Calculated properties

## trigonal cesium thorium chloride Cs2ThCl6 (P-3m1, No. 164)
r2SCAN+rVV10 results
remark: without LO-TO splitting
highest phonon wavenumber at q = 0 (without LO–TO splitting): 306 cm⁻¹

## CaAg2La (Fm-3m)
r2SCAN results
remark: without LO-TO splitting
highest phonon wavenumber at q = 0 (without LO–TO splitting): 165 cm⁻¹

## L12 HfIr3
r2SCAN results
remark: without LO-TO splitting
highest phonon wavenumber at q = 0 (without LO–TO splitting): 175 cm⁻¹

## tetragonal strontium platinum hydride Sr2PtH4 (I4/mmm, No. 139), (001)-plane biaxial strain: +1%
optB88-vdW results
remark: without LO-TO splitting
highest phonon wavenumber at q = 0 (without LO–TO splitting): 1983 cm⁻¹

## tetragonal Ba12Hf6Zr5TiO36 (P4/mmm, No. 123)
r2SCAN results
remark: without LO-TO splitting
highest phonon wavenumber at q = 0 (without LO–TO splitting): 810 cm⁻¹

## monoclinic GaCl2I (C2/m, No. 12), at 3 gigapascals
HSE06+D3 results
remark: without LO-TO splitting
highest phonon wavenumber at q = 0 (without LO–TO splitting): 426 cm⁻¹

## Ca2BiSbO6 (R-3)
r2SCAN results
remark: without LO-TO splitting
highest phonon wavenumber at q = 0 (without LO–TO splitting): 677 cm⁻¹

## orthorhombic La2Co4Ge3As (Amm2, No. 38), same cell size and shape as La2Co4Sb3As
MACE-MPA-0 (machine-learned potential) results
remark: without LO-TO splitting
highest phonon wavenumber at q = 0 (without LO–TO splitting): 219 cm⁻¹